First-principles data

crystal, space group, case, functional, remark, formation energy [eV per atom], experiment
U2PN, "P6_3/mmc, #194", -, r²SCAN+rVV10, -, -1.18, -
MoCo, Pm-3m, -, DFT-r2SCAN, -, 0.18, -
pyrite-type OsTe2, -, -, DFT-r2SCAN, -, -0.13, -
Al(NH3)2I3, "C2/m, #12", -, HSE06+D3, -, -0.62, -
H2Cd2O2BrCl, P3m1, -, SevenNet-0+D3(BJ) (machine-learned potential), -, -1.18, -
Sr3YV2O8, "Cm, #8", -, DFT-r2SCAN, -, -3.13, -
AgSbO3, "C2/m, #12", -, DFT-r2SCAN, -, -1.14, -
K2CuF6, "I4/mmm, #139", -, DFT-r2SCAN, -, -2.21, -
RbYSnF6, P21/m, -, DFT-r2SCAN, -, -3.43, -
NbFe2Al7, "Amm2, #38", -, DFT-PBEsol, -, -0.27, -
KBH4, "P3m1, #156", -, r²SCAN+rVV10, -, -0.43, "KBH4 (Fm-3m): formation enthalpy -227.4 kJ/mol, or -0.3928 eV/atom (298 K)"
half-Heusler MnNiSb, F-43m, -, DFT-r2SCAN, -, -0.38, -
Hf4SbTe3, "P-6m2, #187", -, DFT (LDA), -, -0.71, -
LiNO3, R-3c, -, DFT-PBE, doubtful: it includes the strain energy of another functional's geometry, -0.94, "formation enthalpy -483.1 kJ/mol, or -1.001 eV/atom (298 K)"
HfMo8Ga, "P4/m, #83", without spin polarization, DFT-r2SCAN, -, -0.04, -
HfRe2, Fd-3m, -, DFT-r2SCAN, -, -0.39, -